1. Ca3GeO5 (P-43m): rigid-ion Morse (force field) unit cell volume 133.5 Å³, number of formula units Z 1
2. BiSbO4 (I41/amd): MS0 unit cell volume (24 atoms) 382.9 Å³, volume per atom 15.96 Å³